DFT results

| Compound | Symmetry | Method | Result | experiment |
|---|---|---|---|---|
| Cr₃MnGa₂ | P4mm | r2SCAN meta-GGA | energy above the hull (EAH) 39 meV atom⁻¹; cohesive energy (E_coh) 3.32 eV/atom; Fermi-level density of states 0.54 per eV per atom; band-structure Sommerfeld coefficient γ_band 7.68 mJ/(mol K²); calculated density 6.96 g/cc | - |
| D022 titanium trialuminide (TiAl3) | - | r2SCAN meta-GGA | molar heat capacity at constant volume at 50 K 6.8 J/(mol K); molar heat capacity at constant volume at 100 K 36.4 J/(mol K); molar heat capacity at constant volume at 200 K 74.0 J/(mol K); molar heat capacity at constant volume at 298 K 86.8 J/(mol K); molar heat capacity at constant volume at 600 K 96.4 J/(mol K); molar heat capacity at constant volume at 1000 K 98.4 J/(mol K) | heat capacity = 98.38 J/(mol K) (298 K) |